DFT results

Q: What does r²SCAN+rVV10 give for copper indium telluride (CuInTe₂) (space group Pmc2₁)?
A: The cell volume is 238.6 Å³ and the number of formula units Z is 2.

Q: What does r²SCAN+rVV10 give for YNi₄PSe₄ (space group P3m1)?
A: The unit-cell volume (10 atoms) is 180.9 Å³.

Task: estimate the r2SCAN meta-GGA result for Ti3PdN (space group Cmcm).
Answer: cell volume 273.4 Å³, number of atoms in the cell 20 and volume per atom 13.67 Å³

Task: estimate the r²SCAN+rVV10 result for Li9Pd2O4F5 (space group Immm).
Answer: volume of the conventional unit cell 363.6 Å³ and number of atoms in the cell 40

Q: What does r2SCAN meta-GGA give for MAX-phase Ti₂GaC?
A: The unit cell volume (Z = 2) is 108.9 Å³.

Task: estimate the MACE-MPA-0 (machine-learned potential) result for CdHgSn₂S₄ (space group I4̄2m).
Answer: conventional cell volume (16 atoms) 482.1 Å³ and volume per atom 30.13 Å³

Q: What does HSE06 hybrid DFT give for Ni₃Bi (space group Fmmm) (remark: doubtful: it relaxed to a cell whose proportions differ from the given one's by over 8%)?
A: The volume of the unit cell (16 atoms) is 214.6 Å³ and the volume per atom is 13.41 Å³.

Q: What does rigid-ion Morse (force field) give for TiGe₂O₆ (space group P3̄1m)?
A: The unit-cell volume (Z = 1) is 88.15 Å³.

Task: estimate the DFT (PBEsol) result for Al₇BSb₄As₄ (space group Pm).
Answer: cell volume (Z = 1) 396.7 Å³ and volume per atom 24.79 Å³

Q: What does PET-OMat-S (machine-learned potential) give for GeSi₂O₆ (space group C2)?
A: The cell volume V is 245.6 Å³ and the number of atoms in the cell is 18.

Task: estimate the PET-OMat-S (machine-learned potential) result for Hf₂Zr₂TiN₅ (space group I4mm).
Answer: conventional cell volume 230.4 Å³ and number of formula units Z 2

Task: estimate the r2SCAN meta-GGA result for Ba₂SrGe₂O₇ (space group I4/mmm).
Answer: conventional cell volume (24 atoms) 316.6 Å³